{"formula": "Cmcm ZrSi2(001) on Pnma TiSi(110)", "xc": "r2SCAN+rVV10", "work of separation [J/m^2]": 2.26, "closest atomic contact across the interface [Å]": 2.34, "contact potential difference (CPD) [eV]": 0.324}
{"formula": "β-CdP2", "sg": "P43212", "xc": "r2SCAN", "εs": 11}
{"formula": "Sc2ZrRu", "sg": "Immm", "xc": "r2SCAN", "ΔHf [eV per atom]": -0.4}
{"formula": "In3AsTeSe2", "sg": "Cm", "xc": "r2SCAN+rVV10", "distance to the convex hull [meV atom⁻¹]": 22, "cohesion energy [eV per atom]": 3.20, "D_calc [g/cm3]": 5.39, "formation energy E_f calculated with spin–orbit coupling (SOC) [eV per atom]": -0.501}